| Compound | Symmetry | Case | Functional | Remark | Result |
|---|---|---|---|---|---|
| Al₂Te₄O₁₁ | P2₁/c | antimony-on-aluminum substitution (Sb_Al) | the study of a defect (r2SCAN, against HSE06's band edges, with one trapped carrier's self-interaction removed) | - | E_form (mid-gap Fermi level, growth conditions favoring the defect) 0.77 eV |
| PrCo₂In | Pmma | double counting: fixed, bands: pbesol, kelvin: 600 | PBEsol+DMFT at 600 K with a fixed double counting, paramagnetic | 4f levels left out; 4f moments left out | energy gap from paramagnetic DMFT 0.0 eV; correlation-induced mass enhancement calculated with DMFT 1.88; γ_DMFT per f.u. 34.2 mJ/(mol K²); largest persistent on-site moment along one axis in the paramagnetic DMFT solution 0.68 μ_B; largest DMFT instantaneous local moment m_inst along the spin quantisation axis 1.566 μ_B |